DFT results

SrRh6Ga12 (R-3m, no. 166) | r2SCAN | volume-normalised absorption cross-section of a small spherical particle in water over 400–700 nm: 16 μm²/μm³ | volume-normalised absorption cross-section of a small spherical particle in water over 700–1350 nm: 6.0 μm²/μm³
MnRu6Al5 (Cmmm, no. 65) | r2SCAN | ρλ product along the least favorable axis: 15.1 ×10⁻¹⁶ Ω m²
a-Al0.64Y0.36O1.5 | r2SCAN with HSE06's shift (remark: a learned potential made the glass) | calculated Tauc optical gap: 5.731 eV | refractive index (633 nm): 1.793
amorphous SiO2, Zr on Si's site, mean over sites, Fermi level at the valence band's top, against ω-Zr and Si | r2SCAN (remark: the same calculation in HSE06 failed its lab check; a learned potential made the glass) | formation energy in charge state 0: -0.84 eV | formation energy in charge state -1: 5.32 eV
Nb3Ru2 (P4/mmm, no. 123) | r2SCAN | d ln M/d ln V: 5.85
VTe4 (P4/mcc) | r2SCAN+rVV10 | bulk modulus B_0: 36 GPa
SrGe3 (I4/mmm, no. 139) | r2SCAN+rVV10 | formation energy from the elements: -0.3 eV/atom
TaMnCoAl (F-43m) | r2SCAN with spin–orbit coupling (remark: The undoped crystal's own electrons and holes change the coefficient by 10 μV/K or more up to 10¹⁹ per cm³ at 600 K and up to 10²⁰ at 900 K, and the second set's often at heavier doping and lower temperature too. Those values hang on the gap, and on giving electrons and holes the same relaxation time. HSE06 gives these bands a gap of 1.33 eV) | intrinsic carrier density at room temperature: 1.9e+16 cm^-3 | intrinsic carrier density at 600 K: 5.5e+18 cm^-3 | intrinsic carrier density at 900 K: 5.7e+19 cm^-3
HgGaPaO5 (C2/c, no. 15) | r2SCAN | density-of-states mass of conduction electrons: 0.94 m₀ | effective conduction band density of states (300 K): 2.3e+19 cm^-3 | energy difference between the first and second conduction bands: 0.68 eV | hole effective mass: 2.3 m₀ | hole DOS mass m_dh: 9.3 m₀ | valence-band effective DOS at room temperature: 7.1e+20 cm^-3
Na2Nb3F9 (C2/m, no. 12) | r2SCAN shifted to the HSE06 gap | calculated excess of the optical onset over the energy gap: 0.00 eV | energy at which direct absorption first reaches 10 per micrometre: 2.23 eV | absorption coefficient at 589 nm from direct transitions: 0.00 per μm
NaBa4Pu3O12 (C2/m) | r2SCAN | calculated lowest direct bandgap: 0.99 eV | calculated E_g^SOC: 0.96 eV
Cd2SnGeP4 (I-4, no. 82), electrons | r2SCAN with spin–orbit coupling | thermoelectric power (TEP) at room temperature with doping of 1e+18 per cubic centimetre: -194 μV K⁻¹ | thermoelectric power (TEP) at room temperature with doping of 1e+19 per cubic centimetre: -63 μV K⁻¹ | thermoelectric power (TEP) at room temperature with doping of 1e+20 per cubic centimetre: -41 μV K⁻¹
TaCrAlC (P6_3mc, no. 186) | r2SCAN | average partial charge on tantalum by Bader partitioning: 0.95 e | average partial charge on chromium by Bader partitioning: 0.82 e | average partial charge on aluminum by Bader partitioning: -0.02 e | average partial charge on carbon by Bader partitioning: -1.75 e
ordered CdTe0.25Se0.75 (R3m, no. 160), absolute temperature 300 K | r2SCAN+rVV10 | median mean free path (MFP) of heat-conducting phonons: 72 nm | median group velocity v_g of the heat carriers: 1.6 km s⁻¹ | median heat-carrier lifetime: 36 ps
Cr3SeI4Cl3 (P3m1) | r2SCAN+U+rVV10 | atomic volume: 28 Å3/atom
AgClO4·H2O (Pbca, no. 61) | r2SCAN+rVV10 | nearest-neighbour H–O distance: 0.97 Å | nearest-neighbour Cl–O distance: 1.44 Å | nearest-neighbour Ag–O distance: 2.38 Å
Cr3Ni3Pd (Imm2, no. 44) | r2SCAN | atomic volume: 12 Å3/atom
Ag2MnTeO6 (R3, no. 146) | r2SCAN+U | hydrostatic pressure coefficient of the energy gap: -3.7 meV/GPa | calculated band gap volume deformation potential: 0.42 eV | calculated derivative of the smallest direct gap with respect to ln V: 0.60 eV | d ln M/d ln V: 0.29 | bulk modulus under hydrostatic loading: 112 GPa
TiSn4S9Se (Cm, no. 8), sheet, 2-layer-thick film | rVV10 | cleavage energy E_cl: 0.4 J/m²
ScCu2Zn (P6_3/mmc, no. 194) | r2SCAN (remark: metallic, and in good metals electrons carry most of the heat) | B/G: 2.68 | longitudinal sound velocity v_L: 5.01 km s⁻¹ | v_t: 2.50 km s⁻¹ | mean sound velocity v_m: 2.80 km s⁻¹ | Debye characteristic temperature: 338 K | minimal lattice thermal conductivity (k_min): 0.91 W/m-K
Fe2Co2Al7 (I4/mmm, no. 139) | r2SCAN (remark: the magnetic order is undecided) | magnetization M: 0.0 μB per atom
MnNbS4 (C2/m) | r2SCAN+rVV10 | ρλ product along the least favorable axis: 139 ×10⁻¹⁶ Ω m² | spin polarization P of the electric current: 46 %
α-Ga4GeO8, self-trapped hole | r2SCAN | self-trapping energy: 0.68 eV | energy level above the valence band maximum: 1.83 eV | lattice deformation energy: 1.15 eV | hopping barrier: 0.12 eV
YBiGeO5 (Pbca) | r2SCAN | energy separation ΔE to the next valence band: 0.00 eV